DFT results

Task: estimate the r²SCAN result for Co5Ni4Pt4 (I4/m).
Answer: nearest neighbours (Ni–Ni) 2.45 Å, nearest neighbours (Co–Co) 2.46 Å and nearest neighbours (Ni–Pt) 2.53 Å

Q: What does r²SCAN give for Y2SnGe (P21/m)?
A: The nearest neighbours (Sn–Ge) is 2.86 Å and the nearest neighbours (Y–Ge) is 2.98 Å.

Q: What does r2SCAN+rVV10 give for Hf4SiTe5 (No. 12)?
A: The nearest neighbours (Hf–Si) is 2.61 Å and the nearest neighbours (Hf–Te) is 2.85 Å.

Task: estimate the r2SCAN+rVV10 result for Rb5SiAs3 (No. 62).
Answer: nearest neighbours (Si–As) 2.29 Å, nearest neighbours (Rb–As) 3.45 Å and nearest neighbours (Rb–Rb) 3.50 Å